{"compound": "tetragonal MgNa2GeTe4", "space_group": "I-42m, no. 121", "method": "r2SCAN, harmonic", "r2SCAN ratio of the top to the bottom of the first phonon gap (1 if gapless)": 1.3, "E_ZPE (r2SCAN) [meV per atom]": 21.2, "harmonic vibrational entropy at 298 K from r2SCAN [J/(mol K)]": 363.2}